Calculated properties

At the r2SCAN meta-GGA level, Mo5Si2 in C2/c shows a net magnetic moment per formula unit of 0.00 μB.